Calculated properties

Q: What does DFT-PBEsol give for Ca2LaNbO6 (P21/c)?
A: The volume of the unit cell is 274.5 Å³ and the number of atoms in the cell is 20.

Task: estimate the DFT (LDA) result for CuAgO2 (Pmmm, No. 47).
Answer: volume of the unit cell 48.74 Å³, number of formula units Z 1 and volume per atom 12.19 Å³

Q: What does DFT (r2SCAN) give for BiGa2Au10 (P-1, No. 2)?
A: The volume of the unit cell is 249.7 Å³, the number of formula units Z is 1 and the volume per atom is 19.21 Å³.

Task: estimate the rev-vdW-DF2 result for PbGeO2 (Cm, No. 8).
Answer: volume of the unit cell (16 atoms) 281.1 Å³